Simulation summary

r2SCAN gives Au_Zn (site 1 of 3) in Hf6CuZn5 (space group C2/m) (1 in 10) a ΔE_sub of -0.28 eV.
BEEF-vdW predicts that Pt_Si in Fe2Si (space group P-3m1) (1 in 12) (remark: doubtful: it includes the strain energy of another functional's geometry) has a ΔE_sub of 2.05 eV.
PET-OMat-S (machine-learned potential) gives Zr_Y (10-fold site) in Y2NiGe6 (space group Pm) (1 in 8) a ΔE_sub of 0.54 eV.
LDA gives Mo_Cu in Cu3AsS4 (space group P-43m) (1 in 12) (remark: doubtful: it includes the strain energy of another functional's geometry) a ΔE_sub of 0.17 eV.
HSE06 predicts that Pt_In in AgInSe2 (space group R-3m) (1 in 7) has a ΔE_sub of 0.56 eV.
PET-OMat-S (machine-learned potential) gives Sb_Se (site 1 of 2) in BeCdSe2 (space group Pna2_1) (1 in 16) a ΔE_sub of 2.39 eV.
SCAN predicts that Pb_Sn in Ti6PtSn2 (space group P-62m) (1 in 6) (remark: doubtful: it includes the strain energy of another functional's geometry) has a ΔE_sub of 0.62 eV.
r2SCAN predicts that S substituting for Se in Cd2SeTe (space group Pmc21) (1 in 8) has a ΔE_sub of -0.06 eV.